First-principles data

## LiSbS2 [R-3m]
PBEsol results
cell volume V (hexagonal axes, 12 atoms): 237.3 Å³

## BaPo [Fm-3m]
r2SCAN+rVV10 results
cell volume V: 365.2 Å³
number of atoms in the cell: 8

## hexagonal BaPb2Cl3F3 [P-62m]
HSE06 results
cell volume V (9 atoms): 188.4 Å³

## tetragonal CuBeO2 [P42/mmc]
r2SCAN+U results
cell volume V (8 atoms): 69.68 Å³

## rutile MnF2 [P42/mnm]
HSE06+D3 results
remark: D3 may have made this false
cell volume V: 77.76 Å³
number of atoms in the cell: 6
volume per atom: 12.96 Å³

## monoclinic ThTaMoO6 [P21/c]
r2SCAN+U+rVV10 results
cell volume V: 473.4 Å³
number of atoms in the cell: 36
volume per atom: 13.15 Å³

## tetragonal KBi2TaO6 [P4mm]
MACE-MPA-0 (machine-learned potential) results
cell volume V (10 atoms): 156.0 Å³

## monoclinic Fe(OH)Br [C2/m]
r2SCAN+U+rVV10 results
cell volume V: 235.4 Å³
number of atoms in the cell: 16

## monoclinic MoAg [P21/m]
PBEsol results
cell volume V (4 atoms): 63.95 Å³
volume per atom: 15.99 Å³

## rhombohedral Ga2S3 (gallium sesquisulfide) [R-3c]
LDA results
cell volume V (hexagonal axes): 530.9 Å³
number of formula units Z: 6
volume per atom: 17.70 Å³

## tetragonal LaCdO [P4/nmm]
r2SCAN results
cell volume V (Z = 2): 145.1 Å³

## ZnCoS2 [P-4m2]
LDA results
cell volume V: 66.29 Å³
number of atoms in the cell: 4

## orthorhombic SrAu2GaSn [Imm2]
PET-MAD-S 1.6 (machine-learned potential) results
cell volume V (10 atoms): 230.8 Å³
volume per atom: 23.08 Å³

## C18H10Cl2N2O2 [P-1]
r2SCAN+rVV10 results
cell volume V (34 atoms): 345.1 Å³

## trigonal TaWS2Se2 [P3m1]
r2SCAN+rVV10 results
cell volume V: 120.9 Å³
number of formula units Z: 1

## orthorhombic CsYZnTe3 [Cmcm]
PET-MAD-S 1.6 (machine-learned potential) results
cell volume V (24 atoms): 878.2 Å³